Calculated properties

Task: estimate the r2SCAN result for trigonal SnMgN2 (space group P3m1, trigonal).
Answer: conventional cell volume (Z = 1) 56.13 Å³